Simulation summary

| Crystal | Symmetry | Theory | Remark | Result |
|---|---|---|---|---|
| MoB4 | Immm, orthorhombic | GGA-PBEsol | - | unit cell volume 83.79 Å³; number of atoms in the cell 10 |
| PtInPb | P4/nmm | HSE06 | - | unit cell volume 142.0 Å³; number of formula units Z 2 |
| MgLaNi2Sb2 | P-3m1 | SevenNet-0 (machine-learned potential) | - | unit cell volume 123.7 Å³; number of atoms in the cell 6 |
| Mn6CoNi | P-6m2 | MEAM (force field) | - | unit cell volume 96.34 Å³; number of atoms in the cell 8 |
| YBO2S | Cmc21, orthorhombic | r²SCAN | - | unit cell volume 368.8 Å³; number of formula units Z 4 |
| Co2SiO4 | Fd-3m | PET-OMat-S (machine-learned potential) | - | unit cell volume (Z = 8) 550.5 Å³; volume per atom 9.831 Å³ |
| GaSr2O4 | I4/mmm, tetragonal | LDA | - | unit cell volume (14 atoms) 182.1 Å³ |
| Ta2MgS6 | Imm2, orthorhombic | r²SCAN | - | unit cell volume 390.7 Å³; number of atoms in the cell 18 |
| Os2Ta4B3 | Cmcm, orthorhombic | GGA-PBE | - | unit cell volume 460.8 Å³; number of formula units Z 4 |
| PbAlLaGe | P3m1, trigonal | GGA-PBEsol | - | unit cell volume (8 atoms) 207.9 Å³; volume per atom 25.99 Å³ |
| CrNb3N3 | Immm, orthorhombic | r2SCAN+rVV10 | - | unit cell volume 157.0 Å³; number of formula units Z 2 |
| PtS2 | P-3m1, trigonal | optB88-vdW | doubtful: it relaxed to a cell whose proportions differ from the given one's by over 8% | unit cell volume 56.62 Å³; number of formula units Z 1; volume per atom 18.87 Å³ |